Simulation summary

At the r²SCAN level, monoclinic Ti4FeS8 (C2/m) shows a cell volume of 442.0 Å³, a number of formula units Z of 2 and a volume per atom of 17.00 Å³.
According to GGA-PBEsol, LiNbO3-type magnesium titanate has a cell volume (hexagonal axes, Z = 6) of 304.8 Å³.
At the r²SCAN level, tetragonal SrCaF4 (P4/mmm) shows a cell volume of 89.11 Å³, a number of formula units Z of 1 and a volume per atom of 14.85 Å³.
According to r2SCAN+rVV10, orthorhombic CsHg2S2Br (Pmmn) has a cell volume (Z = 2) of 368.6 Å³.
According to r²SCAN, monoclinic Zr5Zn39 (C2/m) has a cell volume of 1321 Å³ and a number of formula units Z of 2.
According to r2SCAN+rVV10, rhombohedral Ca4CoO5 (R-3m) has a cell volume (hexagonal axes) of 378.9 Å³, a number of formula units Z of 3 and a volume per atom of 12.63 Å³.
At the PET-OMat-S (machine-learned potential) level, cubic Mo3ZnN (Pm-3m) shows a cell volume (5 atoms) of 68.67 Å³ and a volume per atom of 13.73 Å³.
At the AM05 level, orthorhombic LiTaO3 (lithium tantalate) (Cmcm) shows a cell volume of 284.7 Å³ and a number of formula units Z of 4.